Simulation summary

[r²SCAN] ZnGa2SiAs4 (space group I-42m, tetragonal): smallest principal value of the conduction-band effective mass tensor = 0.15 m₀, electron effective mass in the heaviest direction = 0.16 m₀, energy of the next band above the CBM at the same k-point, relative to the CBM = 0.34 eV, closest approach in energy of the next band to the lowest conduction band in the vicinity of the CBM = 0.27 eV, energy of the lowest opposite-spin conduction state above the conduction band minimum = 0.00 eV, smallest principal effective mass of holes = 0.35 m₀